Calculated properties

r2SCAN gives Ca2MgAg5 (I4/mmm) a ρλ along the worst axis of 14.6 ×10⁻¹⁶ Ω m².
r²SCAN+rVV10 gives Ba3SrAu2 (C2/m) a ρλ along the worst axis of 39.1 ×10⁻¹⁶ Ω m² and a degree of transport spin polarisation of 2 %.
r2SCAN predicts that Au6 Ca5 Si4 (Cm) has a ρλ along the worst axis of 124 ×10⁻¹⁶ Ω m².
r²SCAN+rVV10 gives Bi6 Ir1 Rh1 (C2/m) a ρλ along the worst axis of 243 ×10⁻¹⁶ Ω m².